{"compound": "CsNa2TlF6", "space_group": "R3", "method": "DFT (r2SCAN)", "energy separation between the two highest valence bands [eV]": 0.00}
{"compound": "Mg₂Nb₂O₇", "space_group": "No. 12", "system": "conduction electrons", "method": "r²SCAN+SOC", "S (900 K, doping 1e+18 cm⁻³) [uV/K]": -754, "S (900 K, doping 1e+19 cm⁻³) [uV/K]": -556, "S (900 K, doping 1e+20 cm⁻³) [uV/K]": -359, "S (900 K, doping 1e+21 cm⁻³) [uV/K]": -170}